Simulation summary

Within r2SCAN meta-GGA, Nb5Te4 (I4/m, no. 87) is found to have a magnetic moment of 0.00 μB/formula unit. Within RPBE, MoPI (P-6m2, no. 187) (remark: another spin order may be lower) is found to have a magnetic moment of 0.97 μB/formula unit.